Simulation summary

Formula; Space group; System; expt.; Theory; Remark; Result
P42/mnm MgF2(100) on I4/m Ga2Te5(100); -; -; -; r2SCAN+rVV10 with HSE06 band edges; -; "valence band lineup (film measured from the substrate) -5.06 eV; conduction band lineup (film measured from the substrate) 3.08 eV"
AgGa2Al9; P4/mmm; -; -; r2SCAN meta-GGA; -; average volume per atom 16.7 Å^3/atom
orthorhombic SrZnOSe; #36; -; -; r2SCAN meta-GGA; -; ΔE_f -1.99 eV per atom
rhombohedral SrCaNF; #160; V_Sr; -; r2SCAN with HSE06 band edges; -; emission bandwidth at 300 K for electron capture by a center of charge -1 0.47 eV
monoclinic RbWOBr4; #12; -; -; HSE06 hybrid DFT; -; calculated direct band gap 1.21 eV
monoclinic Rb2ThMo3O12; #15; -; -; r2SCAN meta-GGA; -; B_0 34 GPa
rhombohedral In3Ga2As4Sb; #160; under 4.5 GPa; -; GGA-PBEsol; without LO-TO splitting; top zone-centre optical mode 272 cm⁻¹
monoclinic Tl2CuAsO4; #4; V_Tl^0 (3-fold site), supercell size: 32 atoms; -; HSE06 hybrid DFT; -; "calculated largest eigenvalue gap in the neighborhood of the Fermi level 2.165 eV; calculated energy separation between the highest filled and lowest empty states 0.609 eV; total spin moment m_s of the cell 1 μB; largest on-site spin moment 0.411 μB"
rock-salt lanthanum monoarsenide; -; -; -; HSE06 hybrid DFT; -; calculated band gap 0.00 eV
monoclinic Sr2ScNbO6; #12; -; -; MACE-MPA-0+D3(BJ) (machine-learned potential); -; "Hill-averaged shear modulus G_H 74.21 GPa; aggregate Young's modulus Y (VRH) 191.1 GPa; ν_VRH 0.287; polycrystalline P-wave velocity 6.978 km/s; transverse wave speed c_T in a polycrystalline solid 3.812 km/s; Debye temperature (elastic) 534.2 K"
delta′-dititanium nitride; -; -; -; PET-OMAD-S (machine-learned potential); -; wavenumber of the lowest-lying optical phonon at the Brillouin zone centre (negative if imaginary) 212.1 cm⁻¹
hexagonal silver aluminum oxide; #194; for T = 600 K; -; r2SCAN meta-GGA; -; "median mean free path of heat-carrying phonons 16 nm; median phonon group velocity (heat-carrying modes) 5.1 km/s; median relaxation time τ of the heat carriers 3.2 ps"
cubic MgMo2O4; #227; -; -; BLYP; -; average volume per atom 11.7 Å^3/atom
perovskite-type LuRh3B; -; (110) surface plane; -; r2SCAN+rVV10; -; electron work function 4.23 eV
tetragonal Hg4CdSe5; #119; -; -; HSE06 hybrid DFT; -; "calculated direct band gap 0.12 eV; calculated electronic band gap E_g with SOC included 0.00 eV"
Na3Y3HfS8; R-3m; -; -; r2SCAN meta-GGA; -; "V_zz at the Hf nucleus 1.59 ×10²¹ V/m²; Hf quadrupolar asymmetry parameter η_Q 0.00; absolute value of eQV_zz/h at the hafnium nucleus 129 MHz; highest nuclear quadrupole resonance frequency of hafnium 27.7 MHz"
cubic SnCoGe; #216; -; -; PET-OMat-S (machine-learned potential); -; B_0 104 GPa
monoclinic Fe5Co2; #12; -; -; r2SCAN meta-GGA; -; magnetic moment per atom 2.44 μ_B/atom
La2NiO3F2; Cccm; -; -; r2SCAN+U; -; "energy above the convex hull 108 meV/atom; crystal density 6.59 g cm⁻³"
triclinic C19H16N2O; #2; -; -; r2SCAN+rVV10; -; "hole effective mass at 2° from the c axis 2.4 m_e; hole effective mass m_h* at 18° to the [110] axis 19 m_e"
C26H24MnN6O2S2; P-1; -; -; r2SCAN+rVV10; -; "number of electrons in occupied 2p states per N atom 3.5; N 2p-band center vs. VBM (occupied states) -5.42 eV; number of electrons in occupied 1s states per H atom 0.7; H 1s-band center vs. VBM (occupied states) -6.98 eV; number of electrons in occupied 3d states per Mn atom 5.2; Mn 3d-band center vs. VBM (occupied states) -2.25 eV"
monoclinic ZnTi(BO3)2; #14; F_O, reduced coordinates (0.06, 0.67, 0.9), position 4e; -; r2SCAN with HSE06 band edges; further charges may be stable; "no-phonon line energy for hole trapping by the defect in charge state 0 3.35 eV; reorganization energy for hole capture by the q = 0 defect 0.80 eV; mean phonon energy E_ph for capture of a hole by the 0 charge state 104 meV; Huang–Rhys factor (lower bound) for hole capture in the 0 charge state 7.7; classical nonradiative hole-trapping barrier (defect charge 0 before capture) 2.03 eV; E_em (radiative h⁺ capture, initial charge 0) 2.55 eV"
LiTiVSe4; Cm; -; -; r2SCAN meta-GGA; -; "number of electrons in occupied 3d states per Ti atom 2.6; E_F-referenced center of mass of the occupied Ti 3d partial DOS -2.99 eV; number of electrons in occupied 3d states per V atom 3.7; E_F-referenced center of mass of the occupied V 3d partial DOS -1.89 eV; number of electrons in occupied 4p states per Se atom 4.7; E_F-referenced center of mass of the occupied Se 4p partial DOS -3.03 eV"
hexagonal LaInSi; #194; -; -; PET-OMat-S (machine-learned potential); -; wavenumber of the lowest-lying optical phonon at the Brillouin zone centre (negative if imaginary) -54.92 cm⁻¹
Hg11Ga4P4Cl16; C2/m; -; -; r2SCAN+rVV10; -; "energy above the convex hull 0.0 meV/atom; cohesive energy per atom 2.46 eV per atom; crystal density 5.24 g cm⁻³; heat of formation with spin-orbit effects included -0.880 eV per atom"
InU3O10; P-1; -; -; r2SCAN+U; -; "Pugh's ductility index (B/G) 2.41; P-wave velocity V_P 5.05 km/s; transverse wave speed c_T 2.61 km/s; Debye velocity 2.92 km/s; θ_D 351 K; minimal lattice thermal conductivity (k_min) 0.93 W/(m K)"
ferroelectric RDP (RDP); -; -; RbH2PO4 (I-42d): refractive index 1.51 (in the basal plane); r2SCAN meta-GGA; -; "optical dielectric constant 2.24; ionic dielectric constant ε_ion 3.59; refractive index (RI) 1.50; double refraction 0.033; reflectivity below the band gap 0.039; α_e 7.42 Å³ per formula unit"
tetragonal LaScMgPt2; #119; -; -; r2SCAN meta-GGA; -; "C11 121 GPa; C12 79.3 GPa; C13 78.7 GPa; C33 155 GPa; C44 -0.2 GPa; C66 30.6 GPa"
orthorhombic LiTlUTe3; #63; -; -; r2SCAN+rVV10; -; "m*_h,a 1.4 m_e; hole effective mass along the c axis 2.2 m_e; effective mass of holes in the b direction 2.4 m_e"
SrAgInSn2; I-4m2; -; -; r2SCAN meta-GGA; -; DOS at E_F 0.27 per eV per atom
cubic Cr2Co21B6; #225; -; -; r2SCAN meta-GGA; -; "shear modulus 94.9 GPa; modulus of elasticity in tension 248 GPa; Poisson's ratio ν 0.31; crystal density 8.33 g cm⁻³; bulk modulus (K) 212 GPa; A^U 0.22"
orthorhombic Ba4CoNbO8; #65; for T = 300 K; -; r2SCAN+U; -; "median mean free path of heat-carrying phonons 50 nm; median phonon group velocity (heat-carrying modes) 2.5 km/s; median relaxation time τ of the heat carriers 18 ps"